First-principles data

NaCuZrTeSe2 [Cmcm, No. 63] was studied in r2SCAN, where its electrons per atom (filled shells, Cu 3d) equals 9.7, its band centre from the Fermi level (filled shells, Cu 3d) equals -3.17 eV, its electrons per atom (filled shells, Zr 4d) equals 2.8, its electrons per atom (filled shells, Te 5s) equals 1.8, its band centre from the Fermi level (filled shells, Te 5s) equals -11.89 eV and its electrons per atom (filled shells, Te 5p) equals 4.7.

the indium tantalum oxide InTa7O19 [P-6c2, No. 188] was studied in r2SCAN, where its rms displacement along one axis at 0 K (In) equals 0.040 Å, its rms displacement along one axis at 0 K (Ta) equals 0.028 Å and its rms displacement along one axis at 0 K (O) equals 0.057 Å.

1L-boron nitride/1L-CdPSe3 was studied in r2SCAN+rVV10 with HSE06 band edges, where its electron barrier from the lower sheet into the upper equals 2.78 eV.

CaLa2GaN [P4/mmm] was studied in r2SCAN+rVV10, where its resistivity times mean free path along worst axis equals 49.4 ×10⁻¹⁶ Ω m².

Within SCAN, the barium lanthanum iridium germanide BaLaIr3Ge5 [P4mm, No. 99] is found to have a density of 10.29 g/cm³ and a states at Fermi level of 0.33 per eV per atom.

Within r2SCAN, the Nb-Ni compound NbNi [P4/nmm, No. 129] is found to have a formation energy of -0.14 eV per atom. Experimentally, NbNi (phase not stated) has a formation enthalpy of -45.2 kJ/mol.

Within PET-OMAD-S (machine-learned potential), Cd3IrAu2 [P4/mmm] (remark: without LO-TO splitting) is found to have a highest zone-center phonon of 179 cm⁻¹.

Within r2SCAN+rVV10, RuRhIn2 [Fm-3m] is found to have a volume of 16.2 Å³ per atom.

Within r2SCAN+rVV10, Rb2PoCl4 [I4/mmm] is found to have an electron effective mass of 0.92 electron masses.

AgCuSb [F-43m] (-3% biaxial strain in the (001) plane) was studied in PET-OMAD-S (machine-learned potential), where its energy relative to the unstrained cell equals 8.552 meV/atom and its mean in-plane stress, positive in tension equals -2.467 GPa.

Within r2SCAN, yttrium fluoride [P-3c1, No. 165] is found to have a gap slope with pressure of 42.5 meV/GPa, a calculated gap slope with log volume of -5.82 eV, a calculated least direct gap slope with log volume of -5.84 eV and a hydrostatic bulk modulus of 137 GPa.

Within r2SCAN+rVV10, Rb3LiU3S8 [R-3m] is found to have a hole mass (in the ab plane) of 5.8 m_e.